Simulation summary

| crystal | space group | functional | result |
|---|---|---|---|
| trigonal TiFe2P2 | P-3m1, #164 | r2SCAN | mean Bader effective charge QB of Ti 1.52 e; mean Bader effective charge QB of Fe 0.38 e; mean Bader effective charge QB of P -1.14 e |
| monoclinic Pd3GaSn | P21/m, #11 | r2SCAN | mean Bader effective charge QB of Pd -0.41 e; mean Bader effective charge QB of Ga 0.60 e; mean Bader effective charge QB of Sn 0.61 e |
| Y2BiF11 | Ibam | r2SCAN | mean Bader effective charge QB of Y 2.44 e; mean Bader effective charge QB of Bi 3.08 e; mean Bader effective charge QB of F -0.72 e |
| monoclinic ScHf3Zr2N6 | C2/m, #12 | r2SCAN | mean Bader effective charge QB of Sc 1.77 e; mean Bader effective charge QB of Hf 2.13 e; mean Bader effective charge QB of Zr 1.88 e; mean Bader effective charge QB of N -1.99 e |
| triclinic C9H16ClCuNO8 | P-1, #2 | r²SCAN+rVV10 | mean Bader effective charge QB of N -1.32 e; mean Bader effective charge QB of H 0.38 e; mean Bader effective charge QB of Cu 1.27 e; mean Bader effective charge QB of C 0.53 e; mean Bader effective charge QB of O -1.25 e; mean Bader effective charge QB of Cl -0.76 e |
| SrMgPd2Ga2 | P-3m1 | r2SCAN | mean Bader effective charge QB of Sr 1.41 e; mean Bader effective charge QB of Mg 1.59 e; mean Bader effective charge QB of Pd -1.29 e; mean Bader effective charge QB of Ga -0.21 e |
| tetragonal DyCoGa5 | P4/mmm, #123 | r2SCAN | mean Bader effective charge QB of Dy 1.36 e; mean Bader effective charge QB of Co -0.57 e; mean Bader effective charge QB of Ga -0.16 e |
| monoclinic Rb2HPO4 | P21, #4 | r2SCAN | mean Bader effective charge QB of Rb 0.89 e; mean Bader effective charge QB of H 0.64 e; mean Bader effective charge QB of P 3.84 e; mean Bader effective charge QB of O -1.56 e |
| orthorhombic MnIn2TeO8 | Cmmm, #65 | r²SCAN+U | mean Bader effective charge QB of Mn 2.05 e; mean Bader effective charge QB of In 2.04 e; mean Bader effective charge QB of Te 3.43 e; mean Bader effective charge QB of O -1.20 e |
| orthorhombic KCuS | Pnma, #62 | r²SCAN+rVV10 | mean Bader effective charge QB of K 0.82 e; mean Bader effective charge QB of Cu 0.25 e; mean Bader effective charge QB of S -1.07 e |
| monoclinic Na2ScInO4 | P2/m, #10 | r2SCAN | mean Bader effective charge QB of Na 0.86 e; mean Bader effective charge QB of Sc 2.07 e; mean Bader effective charge QB of In 1.87 e; mean Bader effective charge QB of O -1.42 e |
| N2H3I3 | P21/m | r²SCAN+rVV10 | mean Bader effective charge QB of N -1.07 e; mean Bader effective charge QB of H 0.42 e; mean Bader effective charge QB of I 0.29 e |
| trigonal KTlRhF6 | P312, #149 | r2SCAN | mean Bader effective charge QB of K 0.92 e; mean Bader effective charge QB of Tl 1.08 e; mean Bader effective charge QB of Rh 1.87 e; mean Bader effective charge QB of F -0.65 e |
| Y2Hf5Ir3 | Cmc21 | r2SCAN | mean Bader effective charge QB of Y 1.49 e; mean Bader effective charge QB of Hf 1.23 e; mean Bader effective charge QB of Ir -3.05 e |
| Ca3Ga4Al7 | C2/m | r2SCAN | mean Bader effective charge QB of Ca 1.31 e; mean Bader effective charge QB of Ga -1.95 e; mean Bader effective charge QB of Al 0.55 e |
| monoclinic TiSnSe4 | P2/m, #10 | r²SCAN+rVV10 | mean Bader effective charge QB of Ti 1.75 e; mean Bader effective charge QB of Sn 1.35 e; mean Bader effective charge QB of Se -0.78 e |